Computed values

Q: What does rSCAN give for Ga2SbN in P-4m2, tetragonal (remark: doubtful: it includes the strain energy of another functional's geometry)?
A: The energy of mixing from GaSb and GaN in the F-43m structure is 567.0 meV/atom.